As1 Bi1 Te3 in Pnma, no. 62 was studied in r2SCAN+D4, where its atomic volume equals 33 Å³/atom.

Cl2 H1 Na1 in C2/m, no. 12 was studied in PET-OMAD-S (machine-learned potential), where its atomic volume equals 23 Å³/atom.

Within r²SCAN, Al1 N4 Y3 in P-42<sub>1</sub>c, no. 114 is found to have an atomic volume of 14 Å³/atom.

Ni2 O6 Po1 Rb2 in C2/m, no. 12 was studied in r2SCAN+U, where its atomic volume equals 15 Å³/atom.

Al1 As3 Ga1 In2 Sb1 in Pmm2, no. 25 was studied in r2SCANh, where its atomic volume equals 27 Å³/atom.

La1 S3 Zr1 in Cmcm, no. 63 was studied in r²SCAN, where its atomic volume equals 22 Å³/atom.

Within r2SCAN+U, PbCdNiF6 in P-31c is found to have an atomic volume of 15 Å³/atom.

Within r2SCAN+rVV10, Pt2 Sb1 Sr2 in Immm, no. 71 is found to have an atomic volume of 24 Å³/atom.

Within HSE, Cr1 O4 Ru1 in I4<sub>1</sub>md, no. 109 is found to have an atomic volume of 10 Å³/atom.